r²SCAN run on tetragonal AgCu4 [P4/nmm] finished: Cu 3d PDOS per atom integrated over occupied states = 9.8, barycentre of the filled part of the Cu 3d band referenced to the Fermi energy = -2.93 eV, Ag 4d PDOS per atom integrated over occupied states = 9.9, barycentre of the filled part of the Ag 4d band referenced to the Fermi energy = -5.08 eV
r2SCAN+rVV10 run on CsBeAs [C2/m] finished: Cs 5p PDOS per atom integrated over occupied states = 5.9, cesium 5p band centre (filled states only, valence band top at zero) = -9.26 eV, As 4s PDOS per atom integrated over occupied states = 1.4, arsenic 4s band centre (filled states only, valence band top at zero) = -9.86 eV, As 4p PDOS per atom integrated over occupied states = 4.0, arsenic 4p band centre (filled states only, valence band top at zero) = -1.86 eV
r²SCAN run on orthorhombic Ni3Sr [Pmmn] finished: Ni 3d PDOS per atom integrated over occupied states = 8.9, barycentre of the filled part of the Ni 3d band referenced to the Fermi energy = -1.85 eV
r²SCAN run on tetragonal AlIn2Pt9 [P4/mmm] finished: Pt 5d PDOS per atom integrated over occupied states = 9.0, barycentre of the filled part of the Pt 5d band referenced to the Fermi energy = -3.28 eV, In 5s PDOS per atom integrated over occupied states = 1.2, barycentre of the filled part of the In 5s band referenced to the Fermi energy = -6.30 eV, In 5p PDOS per atom integrated over occupied states = 2.1, barycentre of the filled part of the In 5p band referenced to the Fermi energy = -4.73 eV
r2SCAN+rVV10 run on RbTlGeOSe2 [C2/m] finished: Se 4p PDOS per atom integrated over occupied states = 4.6, selenium 4p band centre (filled states only, valence band top at zero) = -1.80 eV
r²SCAN run on pyrochlore Gd2Hf2O7 finished: O 2p PDOS per atom integrated over occupied states = 4.9, oxygen 2p band centre (filled states only, valence band top at zero) = -2.06 eV
r²SCAN run on monoclinic La2NiSi2 [C2/m] finished: Si 3p PDOS per atom integrated over occupied states = 3.0, barycentre of the filled part of the Si 3p band referenced to the Fermi energy = -2.37 eV
r²SCAN run on Sc6SeS3 [P21/m] finished: Sc 3d PDOS per atom integrated over occupied states = 2.0, barycentre of the filled part of the Sc 3d band referenced to the Fermi energy = -2.27 eV, Se 4p PDOS per atom integrated over occupied states = 4.6, barycentre of the filled part of the Se 4p band referenced to the Fermi energy = -5.20 eV, S 3p PDOS per atom integrated over occupied states = 4.7, barycentre of the filled part of the S 3p band referenced to the Fermi energy = -5.45 eV
r²SCAN run on Ni6Ga3Al [P21/m] finished: Al 3p PDOS per atom integrated over occupied states = 2.4, barycentre of the filled part of the Al 3p band referenced to the Fermi energy = -4.54 eV
r²SCAN run on orthorhombic EuH5Mn [Pnma] finished: Eu 5d PDOS per atom integrated over occupied states = 1.6, barycentre of the filled part of the Eu 5d band referenced to the Fermi energy = -4.66 eV, Eu 4f PDOS per atom integrated over occupied states = 6.8, barycentre of the filled part of the Eu 4f band referenced to the Fermi energy = -0.35 eV, Mn 3d PDOS per atom integrated over occupied states = 5.8, barycentre of the filled part of the Mn 3d band referenced to the Fermi energy = -2.91 eV
r²SCAN run on cubic IrMgScSn [F-43m] finished: Sn 5p PDOS per atom integrated over occupied states = 3.5, tin 5p band centre (filled states only, valence band top at zero) = -3.67 eV
r²SCAN run on orthorhombic LaRuZn4 [Pmma] finished: Zn 3d PDOS per atom integrated over occupied states = 10, barycentre of the filled part of the Zn 3d band referenced to the Fermi energy = -7.34 eV
r²SCAN run on trigonal Co2IrSb6 [P-31m] finished: Co 3d PDOS per atom integrated over occupied states = 8.1, barycentre of the filled part of the Co 3d band referenced to the Fermi energy = -1.55 eV, Ir 5d PDOS per atom integrated over occupied states = 8.2, barycentre of the filled part of the Ir 5d band referenced to the Fermi energy = -2.82 eV, Sb 5s PDOS per atom integrated over occupied states = 1.7, barycentre of the filled part of the Sb 5s band referenced to the Fermi energy = -9.18 eV
r²SCAN run on Sc2Rh5SnGe2 [P4/mbm] finished: Sn 5p PDOS per atom integrated over occupied states = 2.7, barycentre of the filled part of the Sn 5p band referenced to the Fermi energy = -3.88 eV, Ge 4s PDOS per atom integrated over occupied states = 1.3, barycentre of the filled part of the Ge 4s band referenced to the Fermi energy = -10.26 eV, Ge 4p PDOS per atom integrated over occupied states = 2.8, barycentre of the filled part of the Ge 4p band referenced to the Fermi energy = -4.69 eV
r²SCAN run on SrPdZn2Al [Imm2] finished: Pd 4d PDOS per atom integrated over occupied states = 9.5, barycentre of the filled part of the Pd 4d band referenced to the Fermi energy = -3.35 eV, Zn 3d PDOS per atom integrated over occupied states = 10, barycentre of the filled part of the Zn 3d band referenced to the Fermi energy = -7.43 eV, Al 3p PDOS per atom integrated over occupied states = 2.9, barycentre of the filled part of the Al 3p band referenced to the Fermi energy = -2.61 eV
r2SCAN+U+rVV10 run on Cs2KMoCl6 [Fm-3m] finished: Cl 3p PDOS per atom integrated over occupied states = 5.6, chlorine 3p band centre (filled states only, valence band top at zero) = -2.04 eV
r2SCAN+rVV10 run on monoclinic ordered PdTe1.6Se0.4 [Cm] finished: Pd 4d PDOS per atom integrated over occupied states = 9.1, barycentre of the filled part of the Pd 4d band referenced to the Fermi energy = -3.84 eV, Te 5s PDOS per atom integrated over occupied states = 1.9, barycentre of the filled part of the Te 5s band referenced to the Fermi energy = -11.71 eV, Te 5p PDOS per atom integrated over occupied states = 4.1, barycentre of the filled part of the Te 5p band referenced to the Fermi energy = -3.54 eV
r²SCAN run on monoclinic CuIP4 [P21] finished: Cu 3d PDOS per atom integrated over occupied states = 9.7, copper 3d band centre (filled states only, valence band top at zero) = -2.09 eV, P 3p PDOS per atom integrated over occupied states = 3.3, I 5p PDOS per atom integrated over occupied states = 5.5, iodine 5p band centre (filled states only, valence band top at zero) = -2.20 eV
r²SCAN run on orthorhombic GaHf4Si3 [Pmm2] finished: Si 3p PDOS per atom integrated over occupied states = 2.9, barycentre of the filled part of the Si 3p band referenced to the Fermi energy = -3.90 eV
r²SCAN run on monoclinic LiN4RuSr2 [P21/m] finished: Ru 4d PDOS per atom integrated over occupied states = 5.6, ruthenium 4d band centre (filled states only, valence band top at zero) = -6.11 eV, N 2p PDOS per atom integrated over occupied states = 4.3, nitrogen 2p band centre (filled states only, valence band top at zero) = -3.58 eV
r²SCAN run on tetragonal LaPdRhSbSn [P4/nmm] finished: Pd 4d PDOS per atom integrated over occupied states = 9.3, barycentre of the filled part of the Pd 4d band referenced to the Fermi energy = -3.60 eV, Sn 5s PDOS per atom integrated over occupied states = 1.4, barycentre of the filled part of the Sn 5s band referenced to the Fermi energy = -7.73 eV, Sn 5p PDOS per atom integrated over occupied states = 2.7, barycentre of the filled part of the Sn 5p band referenced to the Fermi energy = -3.17 eV
r²SCAN run on V5Fe2 [C2/m] finished: V 3d PDOS per atom integrated over occupied states = 4.0, barycentre of the filled part of the V 3d band referenced to the Fermi energy = -1.78 eV, Fe 3d PDOS per atom integrated over occupied states = 6.8, barycentre of the filled part of the Fe 3d band referenced to the Fermi energy = -2.66 eV
r²SCAN run on Nb5Mo4Mn [P4/mmm] finished: Nb 4d PDOS per atom integrated over occupied states = 4.2, barycentre of the filled part of the Nb 4d band referenced to the Fermi energy = -2.15 eV, Mo 4d PDOS per atom integrated over occupied states = 5.3, barycentre of the filled part of the Mo 4d band referenced to the Fermi energy = -2.04 eV, Mn 3d PDOS per atom integrated over occupied states = 5.7, barycentre of the filled part of the Mn 3d band referenced to the Fermi energy = -2.16 eV
r²SCAN run on monoclinic CaO8P2Ru [C2/m] finished: Ru 4d PDOS per atom integrated over occupied states = 5.9, ruthenium 4d band centre (filled states only, valence band top at zero) = -3.44 eV, P 3p PDOS per atom integrated over occupied states = 1.0, phosphorus 3p band centre (filled states only, valence band top at zero) = -6.26 eV, O 2p PDOS per atom integrated over occupied states = 5.0, oxygen 2p band centre (filled states only, valence band top at zero) = -4.16 eV
r²SCAN run on V8N [P42/mnm] finished: V 3d PDOS per atom integrated over occupied states = 3.9, barycentre of the filled part of the V 3d band referenced to the Fermi energy = -1.42 eV, N 2p PDOS per atom integrated over occupied states = 4.1, barycentre of the filled part of the N 2p band referenced to the Fermi energy = -5.99 eV
r2SCAN+rVV10 run on orthorhombic AsK3S4 [Pnma] finished: K 3p PDOS per atom integrated over occupied states = 6.0, potassium 3p band centre (filled states only, valence band top at zero) = -12.83 eV, As 4s PDOS per atom integrated over occupied states = 1.4, arsenic 4s band centre (filled states only, valence band top at zero) = -12.59 eV, As 4p PDOS per atom integrated over occupied states = 2.8, S 3p PDOS per atom integrated over occupied states = 4.9
r²SCAN run on trigonal IrPd2Sb6 [P-31m] finished: Ir 5d PDOS per atom integrated over occupied states = 8.2, barycentre of the filled part of the Ir 5d band referenced to the Fermi energy = -2.92 eV, Pd 4d PDOS per atom integrated over occupied states = 9.2, barycentre of the filled part of the Pd 4d band referenced to the Fermi energy = -4.00 eV, Sb 5s PDOS per atom integrated over occupied states = 1.7, barycentre of the filled part of the Sb 5s band referenced to the Fermi energy = -9.37 eV
r²SCAN run on Ca2ZrRh4As3 [P-4m2] finished: As 4p PDOS per atom integrated over occupied states = 3.8, barycentre of the filled part of the As 4p band referenced to the Fermi energy = -4.33 eV
r2SCAN+U+rVV10 run on monoclinic Cl6FeTh [C2/c] finished: Fe 3d PDOS per atom integrated over occupied states = 6.2, iron 3d band centre (filled states only, valence band top at zero) = -3.49 eV, Th 6d PDOS per atom integrated over occupied states = 2.0, Th 5f PDOS per atom integrated over occupied states = 0.6, thorium 5f band centre (filled states only, valence band top at zero) = -1.92 eV, Cl 3p PDOS per atom integrated over occupied states = 5.4
r²SCAN run on Er2Si2O7 [C2/m] finished: Er 5d PDOS per atom integrated over occupied states = 1.1, erbium 5d band centre (filled states only, valence band top at zero) = -2.76 eV, Si 3p PDOS per atom integrated over occupied states = 0.9, silicon 3p band centre (filled states only, valence band top at zero) = -3.92 eV, O 2p PDOS per atom integrated over occupied states = 5.1, oxygen 2p band centre (filled states only, valence band top at zero) = -2.21 eV
r²SCAN run on CaMnZnH6 [P63/mmc] finished: Mn 3d PDOS per atom integrated over occupied states = 6.2, manganese 3d band centre (filled states only, valence band top at zero) = -2.13 eV, Zn 3d PDOS per atom integrated over occupied states = 10, zinc 3d band centre (filled states only, valence band top at zero) = -8.00 eV, H 1s PDOS per atom integrated over occupied states = 1.4, hydrogen 1s band centre (filled states only, valence band top at zero) = -5.71 eV
r²SCAN run on Sc6Au5Zn [Cmmm] finished: Sc 3d PDOS per atom integrated over occupied states = 1.9, barycentre of the filled part of the Sc 3d band referenced to the Fermi energy = -2.29 eV, Au 5d PDOS per atom integrated over occupied states = 9.6, barycentre of the filled part of the Au 5d band referenced to the Fermi energy = -5.26 eV, Zn 3d PDOS per atom integrated over occupied states = 9.9, barycentre of the filled part of the Zn 3d band referenced to the Fermi energy = -7.38 eV